DFT results

[r2SCAN, harmonic, at constant volume] α-manganese arsenide (MnAs): molar heat capacity at constant volume at 298 K (harmonic, r²SCAN) = 47.2 J/(mol K); vs observed: heat capacity 70.2 J/(mol K) (298.15 K)
[DFT-r2SCAN] LaYCu4Sn4 intermetallic (space group P4mm): ΔE_hull = 25 meV/atom, cohesive energy (E_coh) = 4.10 eV per atom, density of states at the Fermi level = 0.32 per eV per atom, γ_bare = 7.5 mJ/(mol K²), theoretical density = 7.61 g cm⁻³, formation energy E_f calculated with spin–orbit coupling (SOC) = -0.433 eV per atom
[PBEsol+DMFT] Ni5Cu intermetallic (space group P-6m2): electronic heat capacity coefficient = 131.22 mJ/(mol K²)
[r2SCAN, harmonic, at constant volume] AlB2-type yttrium diboride (YB2) (space group P6/mmm): molar heat capacity at constant volume at 298 K (harmonic, r²SCAN) = 53.7 J/(mol K)
[PBEsol+DMFT] cobalt platinum germanide (CoPt7Ge2) (space group Cm): electronic heat capacity coefficient = 67.42 mJ/(mol K²)
[r2SCAN, quasi-harmonic to first order, at constant pressure, with the electrons' part, if any] hexagonal rhodium monoboride (RhB): CP (r²SCAN, T = 300 K) = 40.6 J/(mol K)
[DFT-r2SCAN] Y2NiGa3 intermetallic (space group P3m1): ΔE_hull = 44 meV/atom, cohesive energy (E_coh) = 4.26 eV per atom, density of states at the Fermi level = 0.37 per eV per atom, γ_bare = 5.16 mJ/(mol K²), theoretical density = 6.28 g cm⁻³
[DFT-r2SCAN] scandium hafnium niobium nitride (Sc2Hf3NbN6) (space group C2/m): ΔE_hull = 36 meV/atom, cohesive energy (E_coh) = 7.12 eV per atom, density of states at the Fermi level = 0.24 per eV per atom, γ_bare = 6.8 mJ/(mol K²), theoretical density = 9.79 g cm⁻³, formation energy E_f calculated with spin–orbit coupling (SOC) = -1.929 eV per atom
[PBEsol+DMFT] Hf6IrCo intermetallic (space group I4/mmm): electronic heat capacity coefficient = 32.656 mJ/(mol K²)
[a learned potential, harmonic, at constant volume, without any electrons' part, on a structure that the potential relaxed and DFT didn't] NaSi6N4 (space group Cc): harmonic heat capacity at 298 K by a learned potential = 177 J/(mol K)
[r2SCAN, harmonic] yttrium hafnium oxide (Y2HfO5) (space group Cmcm): upper-to-lower edge frequency ratio of the lowest phonon band gap (r2SCAN, 1 if no gap) = 1.02, phonon zero-point energy computed with the r2SCAN functional = 62.1 meV/atom, vibrational entropy S_vib at 298 K (r2SCAN) = 163.2 J/(mol K)
[DFT-r2SCAN] hafnium zirconium tantalum nitride (Hf3Zr3TaN8) (space group R-3m): ΔE_hull = 35 meV/atom, cohesive energy (E_coh) = 7.30 eV per atom, density of states at the Fermi level = 0.24 per eV per atom, γ_bare = 8.5 mJ/(mol K²), theoretical density = 9.95 g cm⁻³, formation energy E_f calculated with spin–orbit coupling (SOC) = -1.798 eV per atom
[PBEsol+DMFT] Y2Fe3Al intermetallic (space group P6_3/mmc): electronic heat capacity coefficient = 121.02 mJ/(mol K²)
[DFT-r2SCAN] Ca6AgAl2 intermetallic (space group Immm): ΔE_hull = 84 meV/atom, cohesive energy (E_coh) = 2.64 eV per atom, density of states at the Fermi level = 0.86 per eV per atom, γ_bare = 18.27 mJ/(mol K²), theoretical density = 2.30 g cm⁻³
[DFT-r2SCAN] yttrium germanide (Y3Ge7) (space group Cmmm): ΔE_hull = 89 meV/atom, cohesive energy (E_coh) = 4.48 eV per atom, density of states at the Fermi level = 0.29 per eV per atom, γ_bare = 6.8 mJ/(mol K²), theoretical density = 6.22 g cm⁻³
[DFT-r2SCAN] CaPd4Ag2 intermetallic (space group I4/mmm): ΔE_hull = 70 meV/atom, cohesive energy (E_coh) = 3.75 eV per atom, density of states at the Fermi level = 0.30 per eV per atom, γ_bare = 4.97 mJ/(mol K²), theoretical density = 9.13 g cm⁻³
[PBEsol+DMFT] Ir4Ni intermetallic (space group Immm): electronic heat capacity coefficient = 15.055 mJ/(mol K²)
[DFT-r2SCAN] scandium gallium sulfide (Sc6GaS4) (space group Cmcm): ΔE_hull = 0.0 meV/atom, cohesive energy (E_coh) = 5.23 eV per atom, density of states at the Fermi level = 0.53 per eV per atom, γ_bare = 13.6 mJ/(mol K²), theoretical density = 3.75 g cm⁻³
[DFT-r2SCAN] half-Heusler TiIrAs (space group F-43m): CV,m at 50 K = 15.0 J/(mol K), CV,m at 100 K = 40.5 J/(mol K), CV,m at 200 K = 62.4 J/(mol K), CV,m at 298 K = 68.7 J/(mol K), CV,m at 600 K = 73.2 J/(mol K), CV,m at 1000 K = 74.4 J/(mol K)
[r2SCAN+rVV10] strontium tin selenide (SrSn4Se8) (space group R-3m): CV,m at 50 K = 146 J/(mol K), CV,m at 100 K = 251 J/(mol K), CV,m at 200 K = 303 J/(mol K), CV,m at 298 K = 315 J/(mol K), CV,m at 600 K = 321 J/(mol K), CV,m at 1000 K = 324 J/(mol K)
[DFT-r2SCAN] Y4Mg3Co2 intermetallic (space group P2/m): ΔE_hull = 16 meV/atom, cohesive energy (E_coh) = 3.56 eV per atom, density of states at the Fermi level = 0.71 per eV per atom, γ_bare = 15.12 mJ/(mol K²), theoretical density = 4.15 g cm⁻³
[DFT-r2SCAN] Ba5In intermetallic (space group P4/mmm): ΔE_hull = 24 meV/atom, cohesive energy (E_coh) = 2.31 eV per atom, density of states at the Fermi level = 0.46 per eV per atom, γ_bare = 6.54 mJ/(mol K²), theoretical density = 3.82 g cm⁻³
[PBEsol+DMFT] strontium copper oxide (Sr2Cu2O5) (space group Pbam), under uniaxial strain of -3% in the [001] direction, other dimensions fixed: electronic heat capacity coefficient = 1.593 mJ/(mol K²)
[DFT-r2SCAN] Ti2VCo3 (space group P-3m1): ΔE_hull = 6 meV/atom, cohesive energy (E_coh) = 5.02 eV per atom, density of states at the Fermi level = 0.70 per eV per atom, γ_bare = 9.96 mJ/(mol K²), theoretical density = 6.94 g cm⁻³
[DFT-r2SCAN] Ca2LaNbO6 (space group R3): phonon contribution to the entropy (T = 50 K) = 15 J/(mol K), phonon contribution to the entropy (T = 100 K) = 53 J/(mol K), phonon contribution to the entropy (T = 200 K) = 140 J/(mol K), phonon contribution to the entropy (T = 298 K) = 214 J/(mol K), phonon contribution to the entropy (T = 600 K) = 369 J/(mol K), phonon contribution to the entropy (T = 1000 K) = 491 J/(mol K)
[DFT-r2SCAN] Y2Ni3GaSn4 intermetallic (space group P-4m2): ΔE_hull = 106 meV/atom, cohesive energy (E_coh) = 4.26 eV per atom, density of states at the Fermi level = 0.36 per eV per atom, γ_bare = 8.5 mJ/(mol K²), theoretical density = 7.57 g cm⁻³, formation energy E_f calculated with spin–orbit coupling (SOC) = -0.454 eV per atom
[DFT-r2SCAN] lanthanum manganese silver silicide (LaMnAgSi2) (space group I-4m2): ΔE_hull = 26 meV/atom, cohesive energy (E_coh) = 4.41 eV per atom, density of states at the Fermi level = 0.40 per eV per atom, γ_bare = 4.65 mJ/(mol K²), theoretical density = 6.16 g cm⁻³
[r2SCAN, harmonic] CaFe2O4-type calcium gallate (CaGa2O4): vibrational entropy S_vib at 298 K (r2SCAN) = 119.7 J/(mol K), highest q = 0 phonon frequency from the analytic part of the r2SCAN dynamical matrix = 679 cm^-1, wavenumber of the largest imaginary mode at the r²SCAN level (written as negative, 0 if absent) = 0 cm^-1, frequency of the lowest-lying optic mode at the Brillouin-zone centre (r²SCAN, imaginary taken as negative) = 98 cm^-1, mean vibrational frequency from the r²SCAN functional = 360 cm^-1, phonon zero-point energy computed with the r2SCAN functional = 67.0 meV/atom
[DFT-r2SCAN] Ti2Mn3Al intermetallic (space group P6_3/mmc): cohesive energy (E_coh) = 3.98 eV per atom, density of states at the Fermi level = 0.78 per eV per atom, γ_bare = 10.98 mJ/(mol K²), theoretical density = 5.44 g cm⁻³
[r2SCAN+rVV10] strontium calcium nitride (SrCaN) (space group R3m): ΔE_hull = 19 meV/atom, cohesive energy (E_coh) = 3.79 eV per atom, density of states at the Fermi level = 0.28 per eV per atom, γ_bare = 1.95 mJ/(mol K²), theoretical density = 2.98 g cm⁻³
[DFT-r2SCAN] L12 Ni3Cu: phonon contribution to the entropy (T = 50 K) = 4.8 J/(mol K), phonon contribution to the entropy (T = 100 K) = 27.2 J/(mol K), phonon contribution to the entropy (T = 200 K) = 75.2 J/(mol K), phonon contribution to the entropy (T = 298 K) = 110.0 J/(mol K), phonon contribution to the entropy (T = 600 K) = 176.8 J/(mol K), phonon contribution to the entropy (T = 1000 K) = 227.2 J/(mol K)
[DFT-r2SCAN] CaCo3 (space group R-3m): ΔE_hull = 121 meV/atom, cohesive energy (E_coh) = 3.94 eV per atom, density of states at the Fermi level = 0.53 per eV per atom, γ_bare = 5.00 mJ/(mol K²), theoretical density = 6.05 g cm⁻³